DFT results

1. Sr8CaMg2 [C2/m]: r²SCAN ħω_p 2.07 eV, rms electron group velocity at E_F 2.93 ×10⁵ m/s, product of electrical resistivity ρ and carrier mean free path λ 37.1 ×10⁻¹⁶ Ω m², smallest intraband plasma frequency 1.91 eV, ħω_p (max) 2.21 eV, ρλ product along the best axis 31.9 ×10⁻¹⁶ Ω m²
2. NiZrF6 [Fm-3m], +0.75% biaxial strain in the (001) plane: PET-OMat-S (machine-learned potential) wavenumber of the lowest-lying optical phonon at the Brillouin zone centre (negative if imaginary) 22.32 1/cm
3. TiNb₅ [No. 187]: PET-OMat-S (machine-learned potential) (remark: doubtful: the cell and its end members may not have kept one structure) ΔE_mix vs. P6/mmm Ti and P6/mmm Nb 6.317 meV per atom
4. Bi₁₂MnO₂₀ [No. 5]: r2SCAN+U ω_max 710 1/cm, ω_LO,max at Γ 710 1/cm, average phonon wavenumber 265 1/cm, Θ_D from the first moment of the phonon DOS 508 K, largest phonon DOS gap 40 1/cm, vibrational zero-point energy 49.2 meV per atom